* GaS2 [P-1]: r²SCAN+rVV10 electric field gradient Vzz at Ga -7.22 ×10²¹ V/m², ηQ(Ga) 0.59, magnitude of CQ(Ga) 29.9 MHz, highest zero-field quadrupole resonance frequency of the Ga nuclei 15.8 MHz
* ZrCl4 [Pca21]: r²SCAN+rVV10 electric field gradient Vzz at Zr -3.51 ×10²¹ V/m², ηQ(Zr) 0.33, magnitude of CQ(Zr) 15.0 MHz, highest zero-field quadrupole resonance frequency of the Zr nuclei 4.40 MHz
* VP4O12 [Pbcn]: r²SCAN+U electric field gradient Vzz at V 6.86 ×10²¹ V/m², ηQ(V) 0.06, magnitude of CQ(V) 8.62 MHz, highest zero-field quadrupole resonance frequency of the V nuclei 1.85 MHz
* NbOBr3 [P-421m]: r²SCAN+rVV10 electric field gradient Vzz at Nb -21.3 ×10²¹ V/m², ηQ(Nb) 0.18, magnitude of CQ(Nb) 165 MHz, highest zero-field quadrupole resonance frequency of the Nb nuclei 27.4 MHz, electric field gradient Vzz at O -1.67 ×10²¹ V/m², ηQ(O) 0.32